r²SCAN predicts that SrAlO₃ (Pm3̄m) has a cell volume (5 atoms) of 54.80 Å³. GGA-PBEsol gives GeSi₇ (P4̄m2) a conventional cell volume of 162.8 Å³ and a number of formula units Z of 1. GGA-PBEsol gives face-centered cubic Au a unit-cell volume (4 atoms) of 68.02 Å³. rVV10 gives C10H6S2 (P-1) a volume of the conventional unit cell (Z = 2) of 399.8 Å³.